DFT results

Formula & Symmetry & Case & Method & Remark & Result \\
\hline
Li$_3$MgPd$_2$H$_{12}$ & P$\bar{4}$m2, #115 & - & r2SCAN meta-GGA & - & V/N 8.0 Å³/atom \\
FrCmTe$_2$ & R$\bar{3}$m, #166 & - & r2SCAN+rVV10 shifted to the HSE06 gap & - & refractive index n (λ → ∞) 2.54; high-frequency relative permittivity 6.46; refractive index at 589 nm 2.95; long-wavelength refractive-index anisotropy 0.127; refractive-index anisotropy at 589 nm 0.401; direct absorption onset at α = 1 μm⁻¹ 2.15 eV \\
Y3Pd2Zn9 & Immm & (100) surface & r2SCAN meta-GGA & - & workfunction 4.11 eV \\
VCu & Pm$\bar{3}$m, #221 & - & rev-vdW-DF2 & - & E$_{form}$ 0.30 eV/atom \\
Ba$_2$(C$_3$O$_3$N$_3$)(OCN) & P$\bar{1}$, #2 & p-type conduction & r2SCAN with spin–orbit coupling & The holes are so heavy that they may hop rather than move in bands, which the calculation assumes & S at carrier concentration 1e+18 cm⁻³ and T = 300 K 754 μV K⁻¹; S at carrier concentration 1e+19 cm⁻³ and T = 300 K 556 μV K⁻¹; S at carrier concentration 1e+20 cm⁻³ and T = 300 K 357 μV K⁻¹; S at carrier concentration 1e+21 cm⁻³ and T = 300 K 153 μV K⁻¹ \\
BaMg$_2$Zn$_2$Ge$_2$ & R$\bar{3}$m, #166 & - & r2SCAN meta-GGA & - & E$_{form}$ -0.33 eV/atom \\
Cr$_3$NiRh$_{12}$ & P4/mmm, #123 & - & r2SCAN meta-GGA & metallic, and in good metals electrons carry most of the heat & bulk-to-shear modulus ratio 1.68; longitudinal speed of sound 6.21 km s⁻¹; transverse wave speed c$_T$ 3.58 km s⁻¹; average sound speed v$_{avg}$ 3.97 km s⁻¹; Debye temperature 497 K; lower limit of lattice thermal conductivity 1.3 W/mK \\
CdAsP & I2$_1$2$_1$2$_1$, #24 & - & r2SCAN with spin–orbit coupling & The undoped crystal's own electrons and holes change the coefficient by 10 μV/K or more up to 10¹⁸ per cm³ at 900 K, and the second set's often at heavier doping and lower temperature too. Those values hang on the gap, and on giving electrons and holes the same relaxation time. r2SCAN usually makes a gap too narrow. HSE06 gives these bands a gap of 1.16 eV & thermoelectric power of the undoped crystal at 600 K -293 μV K⁻¹; thermoelectric power of the undoped crystal at 900 K -218 μV K⁻¹ \\
MgHgZn$_2$Se$_4$ & I$\bar{4}$2m, #121 & V$_{\mathrm{Se}}$ defect & r2SCAN+rVV10 with HSE06 band edges & - & no-phonon line energy for hole trapping by the defect in charge state +1 1.15 eV; d$_{FC}$ (hole capture, initial charge state +1) 1.36 eV; mean energy of the phonons coupled to hole capture by a centre of charge +1 9 meV; Huang–Rhys factor S (lower bound, hole capture, q = +1) 154.1; classical barrier for nonradiative hole capture in charge state +1 0.01 eV \\
Al$_4$VO$_7$ & Cmcm, #63 & calculated at 300 K & r2SCAN+U & - & intragranular κ$_{lat}$ along the a axis (grain size 100 nm) 7.8 W/mK; lattice thermal conductivity κ$_L$ of an individual 100 nm crystallite along the b axis 8.2 W/mK; intragranular κ$_{lat}$ along the c axis (grain size 100 nm) 13 W/mK \\
Ag$_2$PSe$_3$ & P2$_1$2$_1$2$_1$, #19 & As$_{\mathrm{Se}}$ defect, lattice site 4a (0.21 0.88 0.74), growth environment most favourable for its incorporation & r2SCAN with HSE06 band edges & - & E$_f$(q = -1, E$_F$ = E$_{VBM}$) 1.50 eV \\
Cu$_3$AmTe$_3$ & R$\bar{3}$, #148 & - & r2SCAN meta-GGA & - & DOS at E$_F$ with SOC 0.57 per eV per atom \\
MnGeTe$_3$ & R$\bar{3}$, #148 & moments aligned ferromagnetically & N12 & - & calculated E$_{gap}$ 0.00 eV \\
BaFeNiAs$_2$ & I$\bar{4}$m2, #119 & - & r2SCAN meta-GGA & - & worst-axis ρ$_{0λ}$ 54.4 ×10⁻¹⁶ Ω m² \\
Al$_2$Hf$_5$N$_3$ & R$\bar{3}$m, #166 & - & r2SCAN meta-GGA & - & G 131 GPa; Young's modulus (Y) 317 GPa \\
Ag2CdSnSe2S2 & C2 & - & r2SCAN meta-GGA & - & hole polaron coupling constant α 0.67; dimensionless Fröhlich coupling strength for conduction electrons 0.25 \\
CuGa$_3$As$_2$Se$_2$ & P$\bar{4}$m2, #115 & F$_{\mathrm{Se}}$ defect, in the growth limit that most favours this defect & r2SCAN with HSE06 band edges & - & E$_f$(q = +1, E$_F$ = E$_{VBM}$) 1.22 eV; E$_f$(q = 0, E$_F$ = E$_{VBM}$) 2.19 eV; E$_f$(q = -1, E$_F$ = E$_{VBM}$) 2.84 eV \\
Ni$_7$Be & Fm$\bar{3}$m, #225 & - & r2SCAN meta-GGA & - & E$_{form}$ -0.07 eV/atom \\
Tb$_4$ZnSe$_3$ & I4/mmm, #139 & - & r2SCAN meta-GGA & - & elongation of the Wulff shape 1.02; flatness of the minimum-surface-energy crystal shape 1; weighted surface energy γ̄ (Wulff shape) 0.71 J/m2; ΔE$_f$ (5 nm particle) -1.503 eV/atom; {001} Wulff area fraction 32.9 % \\
Sr$_2$MnO$_3$ & Immm, #71 & - & SevenNet-0 (machine-learned potential) & - & lowest Γ-point phonon frequency excluding acoustic modes (imaginary reported as negative) 71.27 cm^-1 \\
Ag$_2$CO$_3$ & P2$_1$/m, #11 & free carriers (electrons) & r2SCAN with spin–orbit coupling & The undoped crystal's own electrons and holes change the coefficient by 10 μV/K or more up to 10¹⁹ per cm³ at 900 K, and the second set's often at heavier doping and lower temperature too. Those values hang on the gap, and on giving electrons and holes the same relaxation time. r2SCAN usually makes a gap too narrow. HSE06 gives these bands a gap of 1.87 eV & S at carrier concentration 1e+18 cm⁻³ and T = 600 K -564 μV K⁻¹; S at carrier concentration 1e+19 cm⁻³ and T = 600 K -370 μV K⁻¹; S at carrier concentration 1e+20 cm⁻³ and T = 600 K -182 μV K⁻¹; S at carrier concentration 1e+21 cm⁻³ and T = 600 K -54 μV K⁻¹ \\
ScWMoO$_6$ & P$\bar{3}$1c, #163 & - & HSE06 hybrid DFT & - & calculated smallest direct gap 2.23 eV \\
CuScS$_2$ & P3m1, #156 & - & r2SCAN with spin–orbit coupling & The undoped crystal's own electrons and holes change the coefficient by 10 μV/K or more up to 10¹⁸ per cm³ at 900 K, and the second set's often at heavier doping and lower temperature too. Those values hang on the gap, and on giving electrons and holes the same relaxation time. r2SCAN usually makes a gap too narrow. HSE06 gives these bands a gap of 1.89 eV & undoped electrical conductivity over relaxation time along the a axis at 600 K 0.00032 ×10¹⁸ per Ω m s; undoped electrical conductivity over relaxation time along the a axis at 900 K 0.021 ×10¹⁸ per Ω m s; intrinsic c-axis conductivity per unit relaxation time (σ$_c$/τ) at T = 600 K 0.00030 ×10¹⁸ per Ω m s; intrinsic c-axis conductivity per unit relaxation time (σ$_c$/τ) at T = 900 K 0.018 ×10¹⁸ per Ω m s \\
La$_2$CuGaSe$_5$ & Cmc2$_1$, #36 & Ga$_{\mathrm{La}}$ defect, 4a (0, 0.12, 0) & r2SCAN+rVV10 with HSE06 band edges & further charges may be stable & trap level E$_t$ − E$_v$ (0/1-) 1.07 eV; trap depth E$_c$ − E$_t$ (0/1-) 0.33 eV; trap level E$_t$ − E$_v$ (1-/2-) 1.31 eV; trap depth E$_c$ − E$_t$ (1-/2-) 0.09 eV \\